With r2SCAN+SOC, we obtain for C3H7BaN3O3S3 (P21/c) a valence-band spin splitting of 0.00 meV, a spin-splitting parameter α of the valence band of 0.00 eV Å, a CB spin splitting of 0.00 meV and a spin-splitting strength α in the conduction band of 0.00 eV Å.
With LDA, we obtain for hexagonal Y3CuSnS7 (P63) (under biaxial strain of +2% in the (0001) plane) a computed band-gap energy of 1.6 eV.
With r²SCAN, we obtain for monoclinic Sc2Ti2O7 (C2/m) a modulus of rigidity of 51.6 GPa, an E-modulus of 139 GPa, a ν of 0.34, a density of 3.43 g/cm3, a hydrostatic bulk modulus of 143 GPa and a universal elastic anisotropy (AU) of 0.70.
Calculations on monoclinic TlCuScBr6 (C2) with r2SCAN+rVV10 yield an effective electron mass at 2° to the [101] direction of 9.7 m_0, a conduction-band effective mass along b of 10 m_0 and an effective electron mass at 5° to the [10−1] direction of 20 m_0.
With SG4, we obtain for monoclinic Rb2AuCuSe2 (C2/m) a compression modulus of 15 GPa.
With r²SCAN, we obtain for monoclinic Ag3Zn6Ga2 (C2/m) an ε2 at 3 eV excluding the intraband (Drude) term of 7.9 and an ε2 at 5 eV excluding the intraband (Drude) term of 2.4.
Calculations on cubic Cs2NaAlF6 (Fm-3m) with PET-MAD-S 1.6 (machine-learned potential) yield a heat of formation of -3.4 eV atom⁻¹.
Calculations on rhombohedral BaB2GeO6 (R-3) with LDA (remark: doubtful: it includes the strain energy of another functional's geometry) yield a heat of formation of -2.7 eV atom⁻¹.
Calculations on rhombohedral Hf3Te2Se (R32) with PET-OMat-S (machine-learned potential) yield a Voigt–Reuss–Hill shear modulus of 71.72 GPa, a Young's modulus E in the Hill approximation of 178.7 GPa, a stiffness matrix element C11 of 172.0 GPa, a stiffness matrix element C12 of 71.54 GPa, a stiffness matrix element C13 of 87.60 GPa and a stiffness matrix element C33 of 234.3 GPa.
With vdW-DF-C09, we obtain for a neutral In-on-Au antisite (11-fold site) in trigonal CoPdAu2In (P3m1) (relative to the pure elements, supercell of 30 atoms) (remark: doubtful: it includes the strain energy of another functional's geometry) a ΔEf of -0.1 eV.
With PBEsol, we obtain for the (100) surface plane of tetragonal TaIr2Ga (I4/mmm) (slab thickness = 6.0 Å) a surface energy of 2.9 J m⁻².
With PBEsol, we obtain for Zr2V3Al (R-3m) a heat of formation of -0.1 eV atom⁻¹.
Calculations on monoclinic YMg14Co (Pm) with r²SCAN yield a nearest-neighbour Mg–Co distance of 2.81 Å, a shortest Mg–Mg distance of 2.93 Å and a nearest-neighbour Y–Co distance of 3.07 Å.
Calculations on tetragonal Hf2ZrPt4Sb4 (I-42m) with r²SCAN yield a one-dimensional rms displacement of Hf atoms at 298 K of 0.065 Å, a one-dimensional rms displacement of Zr atoms at 298 K of 0.064 Å, a one-dimensional rms displacement of Pt atoms at 298 K of 0.070 Å and a one-dimensional rms displacement of Sb atoms at 298 K of 0.071 Å.
With r²SCAN, we obtain for Cu3VTe2S2 (Cmm2) (at 600 K) a lattice thermal conductivity κL in the a direction of 3.8 W m⁻¹ K⁻¹, a phonon thermal conductivity along b of 3.4 W m⁻¹ K⁻¹ and a κph ∥ c of 3.3 W m⁻¹ K⁻¹.
Calculations on cubic Cs2MgPuBr6 (Fm-3m) with r2SCAN+rVV10 yield an electron DOS mass mde of 0.17 m_0, an effective density of states at the conduction band edge at 300 K of 1.7e+18 cm⁻³, a separation between the lowest conduction band and the next one of the same spin of 0.40 eV, a separation between the spin-up and spin-down conduction band minima of 0.31 eV, a hole effective mass of 26 m_0 and a hole density-of-states effective mass of 12 m_0.